Formula  Space group  Method  Remark  Result
hexagonal Al  P6/mmm  rSCAN  -  volume of the unit cell 18.37 Å³; number of atoms in the cell 1
Cr3PtAu4  Cmmm  hybrid DFT (HSE06)  not the ground state  unit cell volume 270.1 Å³; number of formula units Z 2
orthorhombic Ti2SiO  Cmmm  DFT (PBE)  -  unit cell volume (Z = 2) 113.4 Å³
CuPt-ordered GaAlAs2  -  DFT (PBE)  -  cell volume V (hexagonal axes) 284.0 Å³; number of atoms in the cell 12
cubic TiReTc2  Fm-3m  DFT (r2SCAN)  -  volume of the conventional unit cell (16 atoms) 233.6 Å³; volume per atom 14.60 Å³
FeCo7  P-6m2  PET-OMat-S (machine-learned potential)  -  volume of the conventional unit cell 86.27 Å³; number of atoms in the cell 8; volume per atom 10.78 Å³
cubic VIn4  Im-3m  DFT (PBEsol)  -  unit cell volume (Z = 2) 245.6 Å³
Mn2O3(OH)  C2/m  r²SCAN+U  -  unit cell volume 251.7 Å³; number of formula units Z 4; volume per atom 8.990 Å³
rhombohedral Hg7Se5Te2  R3m  DFT (r2SCAN)  -  unit-cell volume (hexagonal axes) 1316 Å³; number of formula units Z 3; volume per atom 31.34 Å³
orthorhombic Ru2W3O12  Cmm2  DFT (r2SCAN)  -  volume of the conventional unit cell 391.0 Å³; number of formula units Z 2
Ca2La4Pd5Pt  I4/mmm  hybrid DFT (HSE06)  -  unit cell volume 578.2 Å³; number of atoms in the cell 24; volume per atom 24.09 Å³
orthorhombic LiFe6Ga6  Immm  DFT (r2SCAN)  -  conventional cell volume 361.7 Å³; number of atoms in the cell 26
monoclinic KBa2SbO  C2/m  DFT (PBEsol)  -  cell volume V (Z = 2) 296.9 Å³; volume per atom 29.69 Å³
tetragonal TaW2Mo2  I4/mmm  DFT (PBEsol)  -  unit cell volume 159.0 Å³; number of formula units Z 2
AcPt  Pnma  DFT (r2SCAN)  -  volume of the unit cell (8 atoms) 222.6 Å³
hexagonal NbIr3  P63/mmc  DFT (PBEsol)  -  unit cell volume 117.0 Å³; number of formula units Z 2
AuCu3-type YSn3  Pm-3m  SevenNet-l3i5 (machine-learned potential)  -  unit-cell volume (Z = 1) 105.5 Å³; volume per atom 26.38 Å³
cubic SrSnO3  Pm-3m  DFT (PBEsol)  -  volume of the conventional unit cell (Z = 1) 67.32 Å³
triclinic Ca(OF2)2(PF6)2  P-1  r²SCAN+rVV10  -  volume of the unit cell 273.6 Å³; number of atoms in the cell 21
cubic Nb3Ru  Fm-3m  BEEF-vdW  -  unit cell volume 270.4 Å³; number of atoms in the cell 16; volume per atom 16.90 Å³
orthorhombic Mg4ZnO5  Immm  DFT (PBE)  -  conventional cell volume (20 atoms) 194.1 Å³
rhombohedral LiTaO3  R-3c  r²SCANh  -  unit cell volume (hexagonal axes) 316.9 Å³; number of atoms in the cell 30
CrP4  C2/c  B3LYP  -  unit cell volume (20 atoms) 332.4 Å³
LaAgNiZn  R3m  DFT (r2SCAN)  -  volume of the conventional unit cell (hexagonal axes, Z = 3) 243.5 Å³